Computed values

crystal  symmetry  functional  result
tungsten gallium silicide WGaSi  P4/nmm  DFT-r2SCAN  net moment 0.00 μB/formula unit
calcium iron nitride Ca8Fe3N8  C2/m  DFT-r2SCAN  magnetic moment per formula unit 2.00 μB